Simulation summary

Q: What does r²SCAN give for orthorhombic ordered W$_{0.5}$Mo$_{0.5}$N (Pmm2, #25)?
A: The heat of formation is -0.30 eV atom⁻¹.